First-principles data

Li2Zn2GaAlAs4 [I-42m] by DFT-r2SCAN => magnetic moment 0.00 μB per atom
orthorhombic Zn2I2BrCl [Cmc21, No. 36] by DFT-HSE06 => magnetic moment 0.00 μB per atom
Li6Bi8O22(O2) [P-1] by r2SCAN+rVV10 => magnetic moment 0.00 μB per atom
monoclinic Cu2PdF8 [P21/c, No. 14] by DFT-r2SCAN => magnetic moment 0.00 μB per atom
tetragonal Ba3Bi2O6 [I4/mmm, No. 139] by DFT-r2SCAN => magnetic moment 0.00 μB per atom
tetragonal Ti2FeCoIr2Al2 [P-4m2, No. 115] by DFT-r2SCAN => magnetic moment 0.00 μB per atom
trigonal Mg4In14Sb17 [P3m1, No. 156] by r2SCAN+rVV10 => magnetic moment 0.00 μB per atom
CoNi15Zn4 [P4/mmm] by DFT-r2SCAN => magnetic moment 0.50 μB per atom
monoclinic TlIn2UTe4 [P2/m, No. 10] by r2SCAN+rVV10 => magnetic moment 0.00 μB per atom
monoclinic Hf2Zr8Ti [C2/m, No. 12] by DFT-r2SCAN => magnetic moment 0.00 μB per atom
monoclinic Cs3Pb2CuF9 [C2/m, No. 12] by r2SCAN+U => magnetic moment 0.00 μB per atom
Chevrel-phase NpMo6Se8 [R-3, No. 148], (0001) plane strained biaxially by +1% by DFT-HSE06 => magnetic moment 0.20 μB per atom
triclinic Am4Se7S [P1, No. 1] by DFT-r2SCAN => magnetic moment 2.05 μB per atom
orthorhombic Sc3Ni4Si4 [Immm, No. 71] by DFT-r2SCAN => magnetic moment 0.04 μB per atom
tetragonal MgCo5Ga4 [P4/mmm, No. 123] by DFT-r2SCAN => magnetic moment 0.00 μB per atom
monoclinic GdSbAt6 [C2, No. 5] by r2SCAN+rVV10 => magnetic moment 0.88 μB per atom